Simulation summary

* monoclinic La$_{2}$CoCrO$_{6}$ (space group P2$_{1}$/c, #14): r²SCAN+U isochoric heat capacity (50 K) 28 J/(mol K), isochoric heat capacity (100 K) 79 J/(mol K), isochoric heat capacity (200 K) 157 J/(mol K), isochoric heat capacity (298 K) 196 J/(mol K), isochoric heat capacity (600 K) 234 J/(mol K), isochoric heat capacity (1000 K) 243 J/(mol K)
* monoclinic gallium orthotantalate (GaTaO$_{4}$) (space group C2/m, #12): r²SCAN isochoric heat capacity (50 K) 14.4 J/(mol K), isochoric heat capacity (100 K) 45.0 J/(mol K), isochoric heat capacity (200 K) 88.2 J/(mol K), isochoric heat capacity (298 K) 111.0 J/(mol K), isochoric heat capacity (600 K) 136.8 J/(mol K), isochoric heat capacity (1000 K) 144.6 J/(mol K)